Simulation summary

Calculations on a PbSnTe2(001) slab (P4/nmm) with r2SCAN+rVV10 yield a surface energy σ of 0.31 J/m². Calculations on Ca2Ni2B (C2/c) with r2SCAN meta-GGA yield a theoretical density of 4.09 g/cm3, a cohesive energy per atom of 4.04 eV per atom and a DOS(E_F) of 0.239 per eV per atom.